Calculated properties

We ran r2SCAN on V6IrSi [F4_132] and found that its net magnetic moment is 0.00 μB/formula unit.
When Cs2KMoBr6 [Fm-3m] is calculated with PBEsol+SOC (remark: other calculations of this phase find no net moment), the total magnetic moment per formula unit is 2.99 μB.
When RbZn11 [I4_1/amd] is calculated with r2SCAN, the total magnetic moment is 0.00 μB per formula unit.
We ran r2SCAN+rVV10 on Al3SbO6 [R-3] and found that its total magnetization per formula unit is 0.00 μ_B.